DFT results

With MACE-MPA-0 (machine-learned potential), we obtain for Pt4TiSi3 [Pm] a conventional cell volume (Z = 1) of 126.5 Å³.
Calculations on Pd$_{3}$Zn [I4/mmm] with DFT-r2SCAN yield a unit cell volume (8 atoms) of 116.3 Å³.
Calculations on NiRhBe$_{2}$ [Fm$\bar{3}$m] with DFT-r2SCAN yield a unit cell volume of 154.6 Å³ and a number of atoms in the cell of 16.
Calculations on MgScTi$_{4}$Co$_{6}$ [I4/mmm] with DFT-PBEsol yield a unit cell volume (24 atoms) of 315.5 Å³.
Calculations on Hf$_{3}$VC$_{4}$ [Pm$\bar{3}$m] with DFT-PBEsol yield a unit cell volume (8 atoms) of 91.49 Å³.
Calculations on hexagonal antiperovskite Ba3SbN [P63/mmc] with r2SCAN+rVV10 yield a unit-cell volume (10 atoms) of 325.3 Å³ and a volume per atom of 32.53 Å³.
Calculations on MnSb2O4 [P42/mbc] with r2SCAN+U yield a unit cell volume (28 atoms) of 461.4 Å³ and a volume per atom of 16.48 Å³.
Calculations on Cd4SeS3 [P-43m] with revPBE yield a unit cell volume of 220.4 Å³ and a number of formula units Z of 1.
Calculations on V$_{2}$Fe$_{3}$CoGa$_{2}$ [R3m] with DFT-PBEsol yield a cell volume (hexagonal axes, 24 atoms) of 270.9 Å³ and a volume per atom of 11.29 Å³.
With DFT-r2SCAN, we obtain for magnesium germanium arsenide [I$\bar{4}$2d] a unit cell volume (Z = 4) of 394.4 Å³.
Calculations on Hf3Si [Cmcm] with DFT-r2SCAN yield a volume of the unit cell (16 atoms) of 305.7 Å³.
With DFT-r2SCAN, we obtain for AlCu3 [Pmmn] a cell volume (Z = 2) of 96.46 Å³ and a volume per atom of 12.06 Å³.
With DFT-PBEsol, we obtain for Al$_{5}$PN$_{2}$Sb$_{2}$ [Imm2] a cell volume V (20 atoms) of 361.4 Å³.
With DFT-PBEsol, we obtain for CuBSSe [Cc] a unit cell volume (16 atoms) of 242.0 Å³.
With SevenNet-l3i5 (machine-learned potential), we obtain for alpha-Bi2O3 [P21/c] a unit cell volume (20 atoms) of 342.5 Å³.
With DFT-r2SCAN, we obtain for TaP4 [C2/c] a volume of the conventional unit cell (20 atoms) of 345.5 Å³.
With DFT-PBEsol, we obtain for Li$_{2}$SnMg$_{2}$Te$_{4}$ [C2/m] a unit cell volume of 528.7 Å³ and a number of formula units Z of 2.
Calculations on CaGaIn [P6$_{3}$/mmc] with SevenNet-l3i5 (machine-learned potential) yield a volume of the conventional unit cell of 302.0 Å³ and a number of atoms in the cell of 12.
Calculations on Tl2Te [C2/c] with HSEsol yield a unit cell volume (Z = 44) of 4289 Å³.
Calculations on ZrV$_{3}$In$_{2}$C$_{2}$ [P3m1] with DFT-PBEsol yield a unit cell volume of 113.3 Å³, a number of atoms in the cell of 8 and a volume per atom of 14.16 Å³.
Calculations on NbTi$_{4}$N$_{5}$ [I4/mmm] with DFT-r2SCAN yield a volume of the conventional unit cell (20 atoms) of 195.3 Å³.
With DFT-r2SCAN, we obtain for Ba$_{3}$LaCuAs$_{4}$ [P2$_{1}$/c] a unit cell volume of 1145 Å³ and a number of atoms in the cell of 36.
Calculations on AuAg$_{2}$Zn [I$\bar{4}$m2] with DFT-PBEsol yield a unit cell volume of 128.4 Å³ and a number of formula units Z of 2.
With PET-OMAD-S+D3(BJ) (machine-learned potential), we obtain for Zn$_{3}$SeTe$_{2}$ [P3m1] a conventional cell volume of 302.4 Å³ and a number of formula units Z of 2.